Calculated properties

Task: estimate the r2SCAN meta-GGA result for STe4Zn5 (space group Imm2).
Answer: cell volume V 531.4 Å³ and number of formula units Z 2

Q: What does RPBE give for CaGa2O4 (calcium gallate) (space group Pna21)?
A: The cell volume V (56 atoms) is 790.2 Å³ and the volume per atom is 14.11 Å³.

Task: estimate the MACE-MPA-0 (machine-learned potential) result for B20 CrGe (space group P213).
Answer: cell volume V (Z = 4) 110.1 Å³

Task: estimate the LAK result for sinoite (disilicon dinitride oxide).
Answer: cell volume V (Z = 4) 237.9 Å³

Task: estimate the EAM (force field) result for L10 NiPt.
Answer: cell volume V 25.22 Å³, number of formula units Z 1 and volume per atom 12.61 Å³

Task: estimate the SevenNet-l3i5 (machine-learned potential) result for Mg3PAs (space group Pmm2).
Answer: cell volume V 116.1 Å³ and number of formula units Z 1

Task: estimate the GGA-PBEsol result for AlGaLaMn2Si (space group P4mm).
Answer: cell volume V 103.4 Å³ and number of formula units Z 1

Q: What does PBE+D4 give for CaS2 (space group I4/mmm)?
A: The cell volume V (Z = 2) is 135.9 Å³.